Simulation summary

KGdP4O12 (P21/c); DFT (r2SCAN); mean Bader basin volume (K) 21.4 Å³; mean Bader basin volume (Gd) 14.0 Å³; mean Bader basin volume (P) 2.9 Å³; mean Bader basin volume (O) 15.9 Å³
Ag2 Gd1 Mg1 (Fm-3m); DFT (r2SCAN); mean Bader basin volume (Gd) 18.4 Å³; mean Bader basin volume (Mg) 7.7 Å³; mean Bader basin volume (Ag) 30.0 Å³
LiPaAsO (P4/nmm); DFT (r2SCAN); mean Bader basin volume (Li) 3.5 Å³; mean Bader basin volume (Pa) 18.9 Å³; mean Bader basin volume (As) 33.3 Å³; mean Bader basin volume (O) 11.1 Å³
Ba2 Cu2 La1 Nb1 O8 (I4/mcm); r²SCAN+U; mean Bader basin volume (Ba) 21.7 Å³; mean Bader basin volume (La) 17.1 Å³; mean Bader basin volume (Cu) 10.2 Å³; mean Bader basin volume (Nb) 8.8 Å³; mean Bader basin volume (O) 12.6 Å³
Cr4 Ge5 Sc2 (Ibam); DFT (r2SCAN); mean Bader basin volume (Sc) 11.0 Å³; mean Bader basin volume (Cr) 12.4 Å³; mean Bader basin volume (Ge) 20.6 Å³
Ni1 P2 Sc1 (P4/nmm); DFT (r2SCAN); mean Bader basin volume (Sc) 10.3 Å³; mean Bader basin volume (Ni) 10.8 Å³; mean Bader basin volume (P) 18.6 Å³
Ca2CoZnN (P4/mmm); DFT (r2SCAN); mean Bader basin volume (Ca) 13.7 Å³; mean Bader basin volume (Co) 19.1 Å³; mean Bader basin volume (Zn) 29.4 Å³; mean Bader basin volume (N) 13.8 Å³
Ag1 Ga4 La2 Zn3 (P-4m2); DFT (r2SCAN); mean Bader basin volume (La) 23.1 Å³; mean Bader basin volume (Ag) 21.5 Å³; mean Bader basin volume (Zn) 17.6 Å³; mean Bader basin volume (Ga) 19.7 Å³
At3 Cl4 Cs8 (C2/m); r²SCAN+rVV10; mean Bader basin volume (Cs) 45.7 Å³; mean Bader basin volume (At) 66.4 Å³; mean Bader basin volume (Cl) 44.9 Å³
La1 Sb1 Se1 (P4/nmm); r²SCAN+rVV10; mean Bader basin volume (La) 21.8 Å³; mean Bader basin volume (Sb) 30.3 Å³; mean Bader basin volume (Se) 31.6 Å³
As4 Cd2 Cu2 Sr3 (P-3m1); DFT (r2SCAN); mean Bader basin volume (Sr) 19.1 Å³; mean Bader basin volume (Cu) 18.6 Å³; mean Bader basin volume (Cd) 21.3 Å³; mean Bader basin volume (As) 31.3 Å³
C15H10MnO7 (C2/c); r²SCAN+rVV10; mean Bader basin volume (Mn) 9.8 Å³; mean Bader basin volume (H) 4.6 Å³; mean Bader basin volume (C) 9.4 Å³; mean Bader basin volume (O) 16.4 Å³
As1 Ga1 Sc2 (Cmcm); DFT (r2SCAN); mean Bader basin volume (Sc) 11.9 Å³; mean Bader basin volume (Ga) 26.4 Å³; mean Bader basin volume (As) 31.4 Å³
Fe1 O6 Po1 Sr1 (C2); r²SCAN+U; mean Bader basin volume (Sr) 17.9 Å³; mean Bader basin volume (Fe) 7.0 Å³; mean Bader basin volume (Po) 12.1 Å³; mean Bader basin volume (O) 15.6 Å³
B5 F3 O7 Sr1 (Cmc21); DFT (r2SCAN); mean Bader basin volume (Sr) 16.1 Å³; mean Bader basin volume (B) 1.3 Å³; mean Bader basin volume (O) 15.0 Å³; mean Bader basin volume (F) 15.5 Å³
Hg1 O12 Pu3 Tl2 (P-1); r²SCAN+U; mean Bader basin volume (Tl) 33.7 Å³; mean Bader basin volume (Hg) 20.4 Å³; mean Bader basin volume (Pu) 13.6 Å³; mean Bader basin volume (O) 15.6 Å³